Calculated properties

compound, symmetry, functional, result
KSrBi2O6, I-42m, DFT-PBEsol, density 7.11 g/cm³; states at Fermi level 0.10 per eV per atom
Zr2TaSbN4, P-6m2, DFT-r2SCAN, formation energy -0.96 eV/atom
VRe2B4, Immm, DFT-PBE, "spin polarisation of the current, negative for the minority spin 0.0 %"
Na4Ta5W4H12, I4/mmm, DFT-r2SCAN, magnetic moment 0.00 μB/atom
ThCr2Si2-type LaCo2Si2, -, DFT-PBEsol, density of states within about 0.2 eV of the Fermi level 0.779 states/eV per atom; shear modulus (Hill average) 79.30 GPa; Young's modulus (Hill average) 198.2 GPa; elastic constant C11 239.7 GPa; elastic constant C12 84.25 GPa; elastic constant C13 100.8 GPa
CsVCl3, P6_3/mmc, constrained RPA (on PBEsol's bands without spin), repulsion U in the frontier d bands by constrained RPA 4.3 eV; Hund's coupling J in the frontier d bands by constrained RPA 0.40 eV; ratio U/W of the frontier d bands by constrained RPA 1.47; ratio of the cost of moving an electron between two ions to its orbitals' spread by hopping 5.77
LiIn3Bi, I4mm, "r2SCAN+rVV10, for the best-conducting or the mean polarisation", energy of the lowest plasmon for the best-conducting or the mean polarisation 11.62 eV
ordered AlP0.25As0.25Sb0.5, I-42m, DFT-PBEsol, hole mass (harmonic mean over directions) 0.214 m_e; shear modulus (Hill average) 34.28 GPa; Young's modulus (Hill average) 87.34 GPa; elastic constant C11 96.25 GPa; elastic constant C12 48.61 GPa